First-principles data

| Formula | Space group | Theory | Result |
|---|---|---|---|
| NiCo6Y12 | Im-3, cubic | r2SCAN meta-GGA | Y magnetic moment 0.15 Bohr magnetons; Co magnetic moment -0.94 Bohr magnetons; Ni magnetic moment -0.13 Bohr magnetons |
| Cr5Ti | Cmmm, orthorhombic | r2SCAN meta-GGA | Ti magnetic moment -0.44 Bohr magnetons |
| MnMgAc2S6 | P21/c, monoclinic | r2SCAN meta-GGA | Mn magnetic moment 3.08 Bohr magnetons |
| AgPd8Fe2 | C2/m, monoclinic | r2SCAN meta-GGA | Fe magnetic moment 3.53 Bohr magnetons |
| CoTi5As2 | I4/mcm, tetragonal | r2SCAN meta-GGA | Co magnetic moment 0.68 Bohr magnetons |
| Ce5CmP6 | C2/m, monoclinic | r2SCAN+rVV10 | Cm magnetic moment 6.77 Bohr magnetons |
| Cs2PaCl6 | P-3m1 | r2SCAN+rVV10 | Pa magnetic moment 0.92 Bohr magnetons |